DFT results

1. Li7 O6 Ta1 (space group R3, no. 146), Ta antisite on the Li site, position 3a, x/a = 0, y/b = 0, z/c = 0: r2SCAN with HSE06 band edges number of unpaired spins in charge state +4 0.00, number of unpaired spins in charge state +3 1, number of unpaired spins in charge state +2 0.00, number of unpaired spins in charge state +1 1, number of unpaired spins in charge state 0 0.00, number of unpaired spins in charge state -1 1
2. Ba1 Co1 Mn1 O5 Y1 (space group Cm, no. 8): r2SCAN+U μ_0M 0.16 T, P(E_F) 38 %
3. ordered In0.2Al0.8P (space group R3m, no. 160), at 3 GPa: PET-OMAD-S (machine-learned potential) lowest zone-centre optic mode frequency (negative when imaginary) 46.42 cm⁻¹
4. In1 Ir1 Ru1 Y2 (space group Imm2, no. 44), Mössbauer hyperfine parameters of 99Ru: r²SCAN isomeric shift of ruthenium referred to Ru metal 0.00 mm/s, quadrupolar coupling constant at the Ru nucleus -0.38 mm/s, EFG tensor eigenvalue V_zz for Ru -4.97 ×10²¹ V/m², Ru-site field-gradient asymmetry parameter 0.23
5. Cu1 Pd3 Sb4 Sr2 (space group P-4m2, no. 115), Bi at the Sb position (site 3 of 3), 1 of 16 replaced: HSE06 energy of substitution 0.50 eV
6. α-AlF3 (space group R-3c), electrons: r2SCAN + spin-orbit coupling thermopower at 900 K for a doping level of 1e+18 cm⁻³ -559 μV/K, thermopower at 900 K for a doping level of 1e+19 cm⁻³ -362 μV/K, thermopower at 900 K for a doping level of 1e+20 cm⁻³ -176 μV/K
7. AcCoRhO6 (space group P312): r2SCAN+U largest local spin moment inside an integration sphere 1.05 Bohr magnetons
8. Be1 Ho5 S4 (space group I4/m, no. 87): r2SCAN+rVV10 shear elastic modulus 61 GPa, E-modulus 151 GPa
9. Ga4 S7 Sr1 (space group Pmn21, no. 31), T/K = 600: r²SCAN lattice contribution to the thermal conductivity along a within one grain of size 100 nm 0.49 W/(m K), κ_L along b in a single 100 nm grain 0.63 W/(m K), lattice contribution to the thermal conductivity along c within one grain of size 100 nm 0.57 W/(m K)
10. ordered Mg0.8Zn0.2Cu (space group P4/mmm, no. 123): r²SCAN reflectivity (450 nm) 76 %, reflectivity (550 nm) 72 %, reflectivity (633 nm) 73 %, reflectivity (650 nm) 71 %
11. amorphous WO3, H at the O position, site average at E_F = E_v, μ values from the H2 and O2 molecules: HSE06 (remark: this method failed its lab check; a learned potential made the glass; the carrier often lies away from the defect) formation energy in charge state -1 7.24 eV
12. rubidium disulfide (space group P-62m, no. 189): r2SCAN+rVV10 computed bandgap energy 1.84 eV
13. bismuth telluride chloride (space group P63mc, no. 186): r2SCAN+rVV10 average Bader charge of Bi 1.07 e, average Bader charge of Te -0.39 e, average Bader charge of Cl -0.68 e
14. Al1 K3 Te3 (space group P21/c, no. 14): HSE06 computed bandgap energy 2.98 eV
15. Hf1 Nb1 Sn1 Ti1, slab model of the (110) surface, t ≈ 12 Å, outermost Sn atoms replaced with Pb: HSE12+SOC density of electronic states g(E) within roughly 0.2 eV on either side of the Fermi level 0.555 states/eV per atom
16. Zr2PdSb (space group P21/m): r²SCAN bulk resistivity times mean free path along the axis where the product is largest 31.9 ×10⁻¹⁶ Ω m²
17. cesium silver bismuth chloride double perovskite, biaxially strained by -0.75% in the (001) plane: SCAN+rVV10 electron effective mass 0.37 m0
18. Eu2 O6 Rh1 Ti1 (space group C2/m, no. 12): HSE06 computed spin-resolved band gap (one channel) 2.75 eV
19. Ga3 Ge2 Pd1 Sc3 (space group P-62m, no. 189): r²SCAN ε_1 at 633 nm 10, imaginary part of the relative permittivity at 633 nm 24
20. Li5PSe (space group P4/mmm), on the lattice of Li5PS: r²SCAN lowest zone-centre optic mode frequency (negative when imaginary) 141.3 cm⁻¹, average electronic part of the relative permittivity 5.457, static refractive index n(0) averaged over directions 2.336, optical birefringence (extraordinary minus ordinary) 0.001
21. Co5 Mg4 O18 Te3 (space group C2/c, no. 15): r2SCAN+U ΔE_hull 16 meV/atom, density 5.20 g/cm^3, spin-orbit-corrected formation energy per atom -1.777 eV/atom
22. Ag3 As1 Sn6 (space group P-4, no. 81): r²SCAN ΔH_f 0.07 eV/atom
23. Co2 Ta3 V1 (space group Fmm2, no. 42): HSEsol density of electronic states g(E) within roughly 0.4 eV on either side of the Fermi level 0.626 states/eV per atom, mixing energy relative to Ta2Co and V2Co in the I4/mcm structure 34.92 meV/atom
24. AgTaS3 (space group Cmcm), interstitial Ag, in the growth that favours it most: r2SCAN with HSE06 band edges E_f(q = +1, E_F = E_VBM) 0.57 eV, E_f(q = 0, E_F = E_VBM) 0.93 eV
25. As1 Cd1 Na1 (space group Pnma, no. 62), As antisite on the Cd site, at the chemical potential limit most favorable to the defect: r2SCAN with HSE06 band edges E_form (E_F at midgap) 1.26 eV
26. O6 Si1 Te1 Zn1 (space group P-31c, no. 163): r²SCAN F_vib(50 K) 84 meV/atom, F_vib(100 K) 83 meV/atom, F_vib(200 K) 76 meV/atom, F_vib(298 K) 64 meV/atom, F_vib(600 K) -5 meV/atom, F_vib(1000 K) -151 meV/atom
27. nickel perchlorate (space group R-3, no. 148), T/K = 300: r2SCAN+rVV10 isochoric volumetric heat capacity 2.16 MJ/(m³ K)
28. Mg1 S3 Sc2 (space group P-3m1, no. 164): r²SCAN volume-specific absorption cross-section σ_abs/V of a small sphere in H₂O (400–700 nm) 30 μm²/μm³, volume-specific absorption cross-section σ_abs/V of a small sphere in H₂O (700–1350 nm) 14 μm²/μm³
29. Ca1 Ir4 Si4 Zr1 (space group P4/mmm, no. 123), Pd at the Ir position, 1 of 12 replaced: BEEF-vdW (remark: doubtful: it includes the strain energy of another functional's geometry) energy of substitution 0.63 eV
30. yttrium scandate (space group P63cm, no. 185), Y vacancy, 4b position, fractional coordinates 1/3, 2/3, 0.04: r2SCAN with HSE06 band edges ZPL of the conduction-band-to-defect transition (initial charge state -2) 3.12 eV, reorganisation energy λ for electron capture by a centre of charge -2 1.21 eV, mean phonon energy E_ph for capture of an electron by the -2 charge state 54 meV, lower limit of the Huang-Rhys parameter for electron capture at q = -2 22.3, classical NMP barrier (e⁻ capture, initial charge state -2) 0.76 eV, photoluminescence peak energy for radiative recombination of a conduction-band electron with the defect in charge state -2 1.91 eV
31. As1 K2 Pb2 Sb1(11-20) (space group P3m1, no. 156), film 8.8 angstroms in thickness: PBEsol CBM depth below vacuum 2.27 eV
32. InP, Sn migration by the interstitial mechanism, zinc-blende, charge +2: RPA+ on r2SCAN's orbitals E_mig for diffusion in three dimensions 0.87 eV